Calculated properties

At the r2SCAN+rVV10 shifted to the HSE06 gap level, C3H8CaNO7P [P2_1, #4] shows a refractive index n (λ → ∞) of 1.60, a high-frequency dielectric constant of 2.55, a 589 nm refractive index of 1.61, a static electronic birefringence of 0.053, a birefringence value (Δn) at λ = 589 nm of 0.056 and an Abbe value of 71. According to DFT-HSE06, Ti2N [R-3m, #166] has a max abs(m) in Ti atomic spheres of 0.33 μB.